Compound & Symmetry & System & experiment & Functional & Remark & Result \\
\hline
tetragonal BiCoO3 & P4mm & - & - & r2SCAN+U & - & E above hull 42 meV/atom; ρ 7.95 g/cm^3; E_form (SOC) -1.179 eV per atom \\
YMnCo3B & P6/mmm, no. 191 & - & - & DFT-r2SCAN & metallic, and in good metals electrons carry most of the heat & K/G 2.98; longitudinal acoustic velocity 5.21 km s⁻¹; transverse elastic wave velocity vt 2.51 km s⁻¹; vm 2.82 km s⁻¹; Debye temperature TD 358 K; κL,min 1.0 W/m-K \\
K2YNb6Cl18 & R-3 & - & - & DFT-r2SCAN & - & in-plane electron effective mass m*ab 33 m0 \\
trigonal SiO2 (10-10) with a cubic HfO2 (110) overlayer & - & - & - & r2SCAN+rVV10 & - & shortest interatomic distance across the interface 1.61 Å \\
C5H6OS2 & Pna2_1, no. 33 & - & - & r2SCAN+rVV10 & - & electron mass parallel to the a-axis 4.8 m0; electron m* (∥ c) 6.0 m0; effective electron mass in the b direction 22 m0 \\
K2Ca6Si4O15 & P2/c & O vacancy, site 4g at 0.29 0.49 0.99, in the growth that favours it most & - & r2SCAN with HSE06 band edges & further charges may be stable & formation energy at the VBM for charge state +2 -6.22 eV; formation energy at the VBM for charge state +1 -1.99 eV; formation energy at the VBM for charge state 0 1.43 eV \\
Rb2OsI2Br4 & Fmmm, no. 69 & - & - & r2SCAN+rVV10 & - & theoretical band gap Eg 0.24 eV \\
SrFeP2O7 & P2_1/c, no. 14 & - & - & r2SCAN+U & - & second-order elastic constant C11 125 GPa; second-order elastic constant C12 52.7 GPa; second-order elastic constant C13 44.5 GPa; second-order elastic constant C22 144 GPa; second-order elastic constant C23 36.9 GPa; second-order elastic constant C33 102 GPa \\
Ag2HgGeS3Te & Cm & - & - & optPBE-vdW & - & lowest optical-branch frequency at the BZ center (negative for an imaginary mode) 13.78 1/cm \\
Sr3Mg4In4 (121) surface & Immm, no. 71 & Mg-terminated, with In beneath & - & DFT-r2SCAN & - & work function Φ 3.47 eV \\
Sb8Se9S3 & P-1, no. 2 & - & - & r2SCAN+rVV10 & - & average volume per atom 27.2 Å³ per atom \\
Cs2CuRuCl6 & P-3m1 & - & - & r2SCAN+rVV10 & - & m(Cu) 0.19 Bohr magnetons; m(Ru) 0.62 Bohr magnetons \\
InN (indium nitride) & - & biaxially strained by -3% in the (10-10) plane & unstrained InN (wurtzite, P63mc): band gap = 0.7 eV (298 K, approximate) & PBE0 & - & theoretical band gap Eg 1.31 eV \\
SrZn2In2 & I4/mmm, no. 139 & - & - & DFT-r2SCAN & - & second-order elastic constant C11 92.0 GPa; second-order elastic constant C12 18.1 GPa; second-order elastic constant C13 39.6 GPa; second-order elastic constant C33 87.0 GPa; second-order elastic constant C44 36.2 GPa; second-order elastic constant C66 31.5 GPa \\
Mg4In3Sn2 & P-1 & - & - & DFT-r2SCAN & - & intraband plasma frequency 6.76 eV; rms Fermi velocity ⟨v_F²⟩^(1/2) 10.3 ×10⁵ m/s; ρ0 × λ 11.8 ×10⁻¹⁶ Ω m²; minimum plasma frequency 5.98 eV; ωp,max 7.19 eV; product of resistivity and electron mean free path along the most favourable axis 10.6 ×10⁻¹⁶ Ω m² \\
V5Ru & Cmmm, no. 65 & biaxially strained by +0.75% in the (100) plane & - & DFT-HSE06 & - & theoretical band gap Eg 0.00 eV \\
SrMg2O3 (103) surface & Immm, no. 71 & - & - & DFT-r2SCAN & - & surface energy per unit area 1.28 J m⁻² \\
Sc2GeSnO6 & R3, no. 146 & - & - & DFT-PBEsol & - & lowest optical-branch frequency at the BZ center (negative for an imaginary mode) 98.75 1/cm; one-third of the trace of the high-frequency dielectric tensor 5.637; mean long-wavelength refractive index 2.374; optical anisotropy Δn (ne − no) -0.060 \\
B2 magnesium oxide & - & - & MgO (magnesia, Fm-3m): density = 3.58 g/cm³ & DFT-r2SCAN & - & ρ 3.69 g/cm^3; energy above the convex hull of competing phases 805 meV/atom \\
Mg5Ag3 & Cmmm, no. 65 & - & - & optPBE-vdW & - & density of states N(E) averaged over approximately EF ± 0.2 eV 0.299 states/eV per atom \\
PrOBr (praseodymium oxybromide) & P4/nmm, no. 129 & Pr_i defect & - & DFT-HSE06 & 4f levels left out & (3+/2+) defect level above the top of the valence band 2.52 eV; (3+/2+) defect level below the bottom of the conduction band 3.01 eV; (2+/1+) defect level above the top of the valence band 3.39 eV; (2+/1+) defect level below the bottom of the conduction band 2.14 eV; (1+/0) defect level above the top of the valence band 3.95 eV; (1+/0) defect level below the bottom of the conduction band 1.58 eV \\
ZnAl2Te4 (zinc aluminum telluride) & I-4, no. 82 & N_Te defect & - & r2SCAN+rVV10 with HSE06 band edges & further charges may be stable & no-phonon line energy for electron trapping by the defect in charge state 0 1.98 eV; reorganization energy for electron capture by the q = 0 defect 0.34 eV; ⟨ħω⟩ (e⁻ capture, initial q = 0) 22 meV; lower-bound Huang-Rhys factor for capture of an electron by the defect with charge 0 15.5; classical nonradiative multiphonon (NMP) barrier for electron capture in charge state 0 1.95 eV; Eem (radiative e⁻ capture, initial charge 0) 1.63 eV \\
PtAuBi & F-43m, no. 216 & - & - & DFT-r2SCAN & - & electron occupation of the 5d subshell per platinum atom 9.1; occupied Pt 5d band center relative to the Fermi level -3.16 eV; electron occupation of the 5d subshell per gold atom 9.7; occupied Au 5d band center relative to the Fermi level -4.06 eV; electron occupation of the 6s subshell per bismuth atom 1.9; occupied Bi 6s band center relative to the Fermi level -11.08 eV \\
NaMoTl2F6 & Fm-3m, no. 225 & - & - & HISS & - & lowest optical-branch frequency at the BZ center (negative for an imaginary mode) 18.20 1/cm \\